ZrCd3 (Pm-3m), neutral Cd-on-Zr antisite, 32-atom cell, Cd-rich by r2SCAN -> defect formation enthalpy ΔHf 0.41 eV
Cu (100) [Fm3̄m]/SiSe₂ (110) [Ibam] interface by r2SCAN+rVV10 (remark: this method failed a lab check: work of separation) -> ideal work of separation (W_sep) 0.549 J m⁻²